We ran r2SCAN meta-GGA on K<sub>4</sub>Ti<sub>2</sub>ZnAs<sub>4</sub> (No. 111) and found that its unit-cell volume (Z = 1) is 297.7 Å³ and its volume per atom is 27.06 Å³.
When Ho2O3 (C2/m) is calculated with r2SCAN meta-GGA, the volume of the conventional unit cell is 403.5 Å³ and the number of formula units Z is 6.
We ran DFT (PBEsol) on RbKCa<sub>2</sub>Sb<sub>2</sub> (No. 99) and found that its volume of the conventional unit cell is 232.8 Å³ and its number of formula units Z is 1.
When Mg<sub>2</sub>PBr (No. 156) is calculated with SCAN, the unit-cell volume is 91.06 Å³ and the number of atoms in the cell is 4.
When matlockite-type BaFBr (P4/nmm) is calculated with PET-OMat-S (machine-learned potential), the unit cell volume (6 atoms) is 159.0 Å³.
We ran r2SCAN meta-GGA on Ca<sub>2</sub>GeS<sub>4</sub> (No. 70) and found that its unit-cell volume (Z = 8) is 1401 Å³.
We ran DFT (PBEsol) on Ga<sub>4</sub>B<sub>2</sub>PSb<sub>5</sub> (No. 156) and found that its unit cell volume is 280.2 Å³ and its number of formula units Z is 1.
We ran r2SCAN meta-GGA on CdInS<sub>2</sub>Br (No. 12) and found that its unit cell volume (Z = 4) is 488.8 Å³ and its volume per atom is 24.44 Å³.